Simulation summary

Li3OsO4 [P2/c]
functional: r2SCAN meta-GGA
cell volume: 144.2 Å³
number of formula units Z: 2

Pt3Zn3Ge2 [R3m]
functional: RPBE
unit cell volume (hexagonal axes, Z = 3): 422.3 Å³

PtNi2Ge4 [R-3m]
functional: HSE06 hybrid DFT
unit cell volume (hexagonal axes, Z = 3): 318.3 Å³

TaRuFeAl [F-43m]
functional: N12
unit cell volume: 215.6 Å³
number of formula units Z: 4
volume per atom: 13.47 Å³